{"formula": "Na2Te5", "sg": "C2/m", "xc": "DFT (r2SCAN)", "min. optical phonon freq. at Γ (imag. as negative) [cm-1]": -30.52}
{"formula": "MnAgF6", "sg": "R-3", "xc": "MACE-MPA-0 (machine-learned potential)", "min. optical phonon freq. at Γ (imag. as negative) [cm-1]": 31.91}